At the HSE06 level, Cd2PAt (I-42d, no. 122) shows a calculated E_gap of 1.50 eV.

According to AM05, Zr4GaSnC2 (P-6m2, no. 187) has a calculated E_gap of 0.00 eV.

According to HSE06, Ca13Pb2Ti15Tc2O48 (P1, no. 1) has a calculated E_gap of 2.03 eV.

According to TASK, Al2SiS (I-42d, no. 122) (+1% axial strain in the [100] direction) has a calculated E_gap of 1.86 eV.

According to HSE06, the (010) surface of Sc3GeTe2 (Fddd, no. 70) (8.5 Å thick) has a calculated E_gap of 0.00 eV.

According to HSE06, C12H22N4O2 (Fdd2) has a calculated E_gap of 4.01 eV.

At the r2SCAN level, Nb2W2Mo3 (C2/m) shows a calculated E_gap of 0.00 eV.

At the LAK level, antifluorite dipotassium selenide shows a calculated E_gap of 2.53 eV.

At the HSE06 level, post-perovskite CaPtO3 shows a calculated E_gap of 3.09 eV.

According to HSE06, wurtzite-derived Mg2SbN3 (Cmc21, no. 36) has a calculated E_gap of 2.77 eV.

At the r2SCAN+rVV10 level, Tl2Ce2NpS6 (C2/m, no. 12) shows a calculated E_gap of 0.15 eV.

According to r2SCAN, BaAu3 (R-3m, no. 166) has a calculated E_gap of 0.00 eV.

According to HSE06, SiSeS (P21/c, no. 14) has a calculated E_gap of 3.58 eV.

At the r2SCAN+rVV10 level, K3Sm2TbTe6 (C2/m, no. 12) (remark: 4f levels left out) shows a calculated E_gap of 1.51 eV.

According to HSE06, CsNaTeCl6 (P312, no. 149) has a calculated E_gap of 3.92 eV.

At the r2SCAN+rVV10 level, Ag2HgGeSe4 (P1, no. 1) shows a calculated E_gap of 0.67 eV.